At the r2SCAN+U level, PbNi2SnO6 [R3] shows a G of 78 GPa and a Young's modulus of 204 GPa. At the r²SCAN level, Ba2SbO4 [I4/mmm] shows a G of 50.3 GPa, a Young's modulus of 130 GPa, a transverse contraction ratio of 0.29, a calculated density of 6.34 g/cm^3, a modulus of hydrostatic compression of 105 GPa and a universal elastic anisotropy index of 0.12. According to r²SCAN, CoNb4S8 [P63/mmc] has a G of 58 GPa and a Young's modulus of 139 GPa. At the r2SCAN+U level, HgNiF6 [R-3] shows a G of 14.5 GPa, a Young's modulus of 38.5 GPa, a transverse contraction ratio of 0.33, a calculated density of 6.16 g/cm^3, a modulus of hydrostatic compression of 36.9 GPa and a universal elastic anisotropy index of 7.6. According to r2SCAN+rVV10, Y6Sb2Te3S [C2/m] has a G of 39.7 GPa, a Young's modulus of 99.6 GPa, a transverse contraction ratio of 0.26, a calculated density of 5.91 g/cm^3, a modulus of hydrostatic compression of 67.9 GPa and a universal elastic anisotropy index of 1.3. According to r²SCAN, GdNiZn [P-62m] has a G of 33.1 GPa, a Young's modulus of 88.5 GPa, a transverse contraction ratio of 0.34, a calculated density of 8.71 g/cm^3, a modulus of hydrostatic compression of 90.7 GPa and a universal elastic anisotropy index of 0.24. According to r²SCAN, Mg3Cu2Al7 [R-3m] has a G of 34.3 GPa, a Young's modulus of 89.9 GPa, a transverse contraction ratio of 0.31, a calculated density of 3.14 g/cm^3, a modulus of hydrostatic compression of 78.4 GPa and a universal elastic anisotropy index of 0.57. According to r²SCAN, Sr3Ag2Fe2O5S2 [I4/mmm] has a G of 47.9 GPa, a Young's modulus of 123 GPa, a transverse contraction ratio of 0.29, a calculated density of 5.64 g/cm^3, a modulus of hydrostatic compression of 93.0 GPa and a universal elastic anisotropy index of 0.73.